Calculated properties

crystal  space group  case  method  result
CrReO4  C2/m  -  r²SCAN+rVV10  magnetic moment 0.00 μB/atom
Pt2TiO6  P-31m  -  r²SCAN  lattice thermal conductivity along a at 300 K by the Boltzmann equation in r2SCAN 33.09 W/(m K); lattice thermal conductivity along b at 300 K by the Boltzmann equation in r2SCAN 33.09 W/(m K); lattice thermal conductivity along c at 300 K by the Boltzmann equation in r2SCAN 21.47 W/(m K); free path beyond which half of the heat is carried at 300 K by the Boltzmann equation in r2SCAN 70.1 nm; mean lattice thermal conductivity with one isotope of each element at 300 K by the Boltzmann equation in r2SCAN 29.60 W/(m K); share of the heat-carrying phonons' scattering that is by four-phonon collisions at 300 K by the Boltzmann equation in r2SCAN 2.7 %
CoSn4  P3121  -  r²SCAN  interband ε2 (3 eV) 29; interband ε2 (5 eV) 6.1
ZrNi6Al  P4/mmm  +3% biaxial (110) strain at constant perpendicular cell length  r²SCAN  calculated band gap 0.00 eV